Calculated properties

rhombohedral CaIn2P2 (R-3m) | HSE06 + SOC | undoped conductivity over relaxation time (600 K) 9.9e-05 ×10¹⁸ per Ω m s
rhombohedral GaRhF6 (R-3), T = 600 K | r²SCAN | frequency below which heat is carried (50%) 76 cm-1 | frequency below which heat is carried (90%) 180 cm-1
triclinic C10H16Ag2I4N4 (P-1) | r2SCAN+rVV10 | electron mass (at 4° from the normal to the bc plane) 1.2 m_e | electron mass (at 7° from [011]) 3.1 m_e | electron mass (at 22° from [01−1]) 6.3 m_e
monoclinic Bi2AsS2 (C2/m) | HSE06 + SOC | undoped Seebeck coefficient with scattering by density of states (300 K) 129 μV/K | undoped Seebeck coefficient with scattering by density of states (600 K) 79 μV/K | undoped Seebeck coefficient with scattering by density of states (900 K) 50 μV/K
trigonal Ba6NiZn (P-31c) | r²SCAN | bulk modulus 11 GPa
trigonal Li3LuSb2 (P-3m1) | r²SCAN | field gradient Vzz (Lu) -2.80 ×10²¹ V/m² | field gradient's asymmetry (Lu) 0.00 | quadrupole coupling size (Lu) 236 MHz | highest NQR line (Lu) 50.6 MHz | field gradient Vzz (Sb) 0.00 ×10²¹ V/m²
C4H8N10O4 (P21/c) | r2SCAN+rVV10 | mean Bader basin volume (C) 4.5 Å³ | mean Bader basin volume (H) 2.2 Å³ | mean Bader basin volume (O) 15.6 Å³ | mean Bader basin volume (N) 13.4 Å³
tetragonal Sc5Au2Sb (I4/mcm) | r²SCAN | interband ε2 (0.5 eV) 45 | interband ε2 (0.75 eV) 48 | interband ε2 (1 eV) 39 | interband ε2 (1.25 eV) 27 | interband ε2 (1.5 eV) 19 | interband ε2 (2 eV) 14
hexagonal BaCaTe2 (P63/mmc) | r2SCAN+rVV10 | hole mass (in the ab plane) 1.1 m_e | hole mass (along c) 0.18 m_e
triclinic C13H32Br2N2O2 (P1) | r2SCAN+rVV10 | electron density of states mass 0.77 m_e | effective density of conduction states at 300 K 1.7e+19 per cm³ | distance to the next conduction band 0.64 eV | hole mass 21 m_e | hole density of states mass 15 m_e | effective density of valence states at 300 K 1.5e+21 per cm³
NS2O (P-1), at 8 GPa | HSE06+D3(BJ) (remark: without LO-TO splitting) | highest zone-center phonon 1246 cm-1
Hg3Se2Cl2 (I213), interstitial Hg, in the growth that favours it most | r2SCAN+rVV10 with HSE06 band edges (remark: further charges may be stable) | formation energy with Fermi level in mid gap 0.58 eV
monoclinic Ba2BiSbO6 (C2/m) | r²SCAN | static dielectric constant 30.0
rhombohedral NaTlAg2Cl6 (R3) | r2SCAN+rVV10 | distance to the next valence band 0.00 eV
cubic Rb2LiCmCl6 (Fm-3m) | r2SCAN+rVV10 shifted to the HSE06 gap | refractive index at long wavelengths 1.68 | electronic permittivity 2.81 | refractive index at 589 nm 1.70 | Abbe number 49 | onset of direct absorption at 1 per μm 6.33 eV | calculated onset above band gap 0.18 eV
monoclinic CsCuScCl5 (C2/c) | r²SCAN | r2SCAN gap without the coupling 1.68 eV
SrGe2As2 (P42mc) | r2SCAN+rVV10 shifted to the HSE06 gap | calculated onset above band gap 0.99 eV | onset of direct absorption at 10 per μm 1.98 eV | direct absorption at 589 nm 18 per μm | efficiency of an ideal solar cell 0.5 μm thick by direct absorption 7.0 %
tetragonal LaCuOTe (P4/nmm) | DD-r2SCANH | calculated smallest direct gap 2.368 eV [experiment: band gap 2.3 eV (ZrCuSiAs type, direct)]
tetragonal Hf4CoNi3Ge4 (I-42m), +2% biaxial strain parallel to (001) | r²SCAN | lattice constant a 5.467 Å | lattice constant c 12.54 Å | density 10.98 g/cm³ | mean distance to the nearest neighbour 2.554 Å | shortest distance from Co to its first shell of neighbours 2.457 Å | longest distance from Co to its first shell of neighbours 2.760 Å
monoclinic KAgHgSe2 (C2/m) | HSE | calculated band gap 0.93 eV
monoclinic NdMoBO6 (P21/c) | the Bethe-Salpeter equation for an X-ray absorption spectrum (on r2SCAN's bands) (remark: at one of O's 6 sites) | cross-section at the first peak of the O K edge by the Bethe-Salpeter equation 1.36 Mb
monoclinic K2CdSiS3Te (Cm), fixed Ag2CdSiS3Te cell | HSE | calculated smallest direct gap 2.434 eV
monoclinic CaGa2VO6 (C2/c) | r2SCAN+U | gap slope with pressure 5.9 meV/GPa | calculated gap slope with log volume -0.58 eV | calculated least direct gap slope with log volume -0.58 eV | log moment slope with log volume 0.06 | hydrostatic bulk modulus 98.7 GPa
cubic AgCd (Pm-3m) | r²SCAN | elastic constant (C11) 92.2 GPa | elastic constant (C12) 86.2 GPa | elastic constant (C44) 50.7 GPa